Simulation summary

Within DFT (r2SCAN), Mg2ScO2N in I4/mmm is found to have a unit cell volume (12 atoms) of 122.3 Å³ and a volume per atom of 10.19 Å³.